compound	space group	functional	calculated band gap E_g [eV]
rhombohedral BaN8Np3Sr2	R3m	r2SCAN	1.1